Computed values

| Formula | Space group | Method | Cell volume V (4 atoms) [Å³] |
|---|---|---|---|
| TaNbN2 | Pmm2 | PBEsol | 42.59 |